## tetragonal Sc3Cu2 (P4/mmm)
r2SCAN meta-GGA results
formation energy: -0.20 eV/atom

## trigonal SrAl2H2 (P-3m1)
r2SCAN meta-GGA results
mean Bader charge (Sr): 1.46 e
mean Bader charge (Al): 0.10 e
mean Bader charge (H): -0.83 e

## rhombohedral RhPd2Cu (R3m)
r2SCAN meta-GGA results
states at the Fermi level per eV per atom of its element (Rh 4d): 1.73
states at the Fermi level per eV per atom of its element (Pd 4d): 0.90
states at the Fermi level per eV per atom of its element (Cu 3d): 0.27

## orthorhombic LaNi2Ga5 (Immm)
r2SCAN meta-GGA results
highest phonon energy: 41 meV

## monoclinic La2ZnO4 (C2/m), p-type carriers
r2SCAN + SOC results
Seebeck coefficient at 900 K (doping 1e+18 per cm³): 843 μV/K
Seebeck coefficient at 900 K (doping 1e+19 per cm³): 645 μV/K
Seebeck coefficient at 900 K (doping 1e+20 per cm³): 447 μV/K
Seebeck coefficient at 900 K (doping 1e+21 per cm³): 250 μV/K

## cubic CaIn3 (Pm-3m)
DFT-LDA results
lowest optical phonon at the zone centre (negative if imaginary): 78.01 cm⁻¹

## orthorhombic LuRhAl (Pnma)
r2SCAN meta-GGA results
phonon-limited resistivity at 300 K: 39.0 μΩ cm

## YZrBi (P4/nmm)
r2SCAN+rVV10 results
site moments (Y): 0.14 μB
site moments (Zr): 0.12 μB

## rhombohedral LaAuCuGa (R3m)
HSE12s+SOC results
density of states within about 0.2 eV of the Fermi level: 0.542 states/eV per atom
mean Fermi velocity: 4.617 10⁵ m/s

## monoclinic RaBi2O6 (C2/m)
r2SCAN meta-GGA results
volume: 18.2 Å³/atom

## Ni5CuSi4 (P4/mmm)
vdW-DF-cx results
density of states within about 0.2 eV of the Fermi level: 0.359 states/eV per atom

## monoclinic KSmP2S6 (P2_1), at 600 K
r2SCAN meta-GGA results
frequency below which heat is carried in 100 nm grains (50%): 32 cm-1
frequency below which heat is carried in 100 nm grains (90%): 66 cm-1

## Fm-3m CoSi2(111) on F-43m ZnSe(110)
r2SCAN+rVV10 results
shortest distance across: 2.35 Å
interface dipole: 0.65 eV

## a-(B2O3)0.37(Li2O)0.32(Al2O3)0.31
r2SCAN with HSE06's shift results
remark: a learned potential made the glass
calculated Tauc gap: 6.491 eV
refractive index at 633 nm: 1.562

## triclinic C4H10TeS2Br4 (P1)
r2SCAN+rVV10 results
energy above hull: 15 meV/atom
cohesive energy: 3.51 eV/atom
density: 2.87 g/cm³
formation energy with spin-orbit coupling: -0.232 eV/atom

## tetragonal HfThCl8 (I-4m2), +1.5% biaxial strain in the (110) plane
HSE06+BSE results
remark: doubtful
binding energy of the lowest direct exciton: 0.851 eV
energy of the lowest bright exciton: 4.133 eV
refractive index at 589 nm with excitons: 2.161